Computed values

Calculations on BiAlF6 (space group Fm-3m) with r2SCAN meta-GGA yield a unit cell volume (Z = 4) of 538.2 Å³.
With GGA-PBEsol, we obtain for HfTa₄C₃N (space group No. 8) a unit cell volume (Z = 2) of 218.0 Å³ and a volume per atom of 12.11 Å³.
Calculations on CsFeBr₂F (space group No. 139) with r2SCAN meta-GGA yield a unit cell volume of 1576 Å³ and a number of formula units Z of 8.
With r2SCAN+D3(BJ), we obtain for BiBr (bismuth(I) bromide) (space group No. 12) a unit cell volume (Z = 8) of 560.8 Å³.
With GGA-PBE, we obtain for ordered In₀.₅Al₀.₅Sb (space group No. 115) a unit cell volume (4 atoms) of 131.4 Å³.
Calculations on RaCa₂O₃ (space group No. 164) with r2SCAN meta-GGA yield a unit cell volume (6 atoms) of 99.96 Å³.
With HSE06 hybrid DFT, we obtain for Mg2Sc2Cd3Zn (space group P-4m2) a unit cell volume (8 atoms) of 163.5 Å³.
Calculations on C₁₀H₁₀O₆ (space group No. 2) with r2SCAN+rVV10 yield a unit cell volume (26 atoms) of 223.6 Å³ and a volume per atom of 8.600 Å³.
Calculations on 2H-tungsten(IV) sulfide (space group No. 194) with PET-OMAD-S+D3(BJ) (machine-learned potential) yield a unit cell volume of 99.20 Å³ and a number of formula units Z of 2.
Calculations on Zr3Sn2S3Se7 (space group P3m1) with rev-vdW-DF2 yield a unit cell volume of 373.2 Å³, a number of atoms in the cell of 15 and a volume per atom of 24.88 Å³.
Calculations on Ge7C (space group P3m1) with GGA-PBEsol yield a unit cell volume (Z = 2) of 322.5 Å³.
Calculations on Fe₂GeS₄ (iron thiogermanate) (space group No. 121) with PET-OMat-S (machine-learned potential) yield a unit cell volume (14 atoms) of 294.9 Å³.
Calculations on Sr₄SnS₅ (space group No. 87) with HSE06 hybrid DFT yield a unit cell volume of 541.1 Å³, a number of atoms in the cell of 20 and a volume per atom of 27.05 Å³.
Calculations on La₃Mg₄Pt₄ (space group No. 71) with r2SCAN meta-GGA yield a unit cell volume (Z = 2) of 495.2 Å³.
With DFT-LDA, we obtain for V₃BiSb (space group No. 166) a unit cell volume (hexagonal axes, Z = 6) of 522.0 Å³.
Calculations on Sr₄Bi₂O (space group No. 139) with r2SCAN+rVV10 yield a unit cell volume (14 atoms) of 436.2 Å³.